Compound  Symmetry  Functional  Remark  Net magnetic moment [μB/formula unit]
GdGe₃H₂K₃O₁₀  Pnma  r2SCAN  -  7.00
Ti6NiC4  C2/m  r2SCAN  the magnetic order is undecided  0.00
CoIrMnSn  F4̄3m  PBEsol  -  5.01
Au₂CuFe  P4/mmm  TM  another spin order may be lower  2.95
OI-O₂Ti  Pbca  HSE06+D3  -  0.00
Mo₂Ni₃Sn  P6₃/mmc  PBE  another spin order may be lower  0.55
MnO₆SnZn₂  C2  r2SCAN+U+rVV10  the magnetic order is undecided  0.75
CaMnSiCO6  R3  PBEsol+SOC  another spin order may be lower  5.0